Formula & Space group & Theory & Remark & Net magnetic moment [μB per formula unit] \\
\hline
Mn5Ti(PO4)6 & P1, #1 & r2SCAN+U & the magnetic order is undecided & 13.00 \\
Pt2BeAl & P4/mmm, #123 & r²SCAN & - & 0.00 \\
Cs2WSe4 & I41/a, #88 & r²SCAN & - & 0.00 \\
Fe4Pt6CoNi & P4/mmm, #123 & HSE & another spin order may be lower & 18.35 \\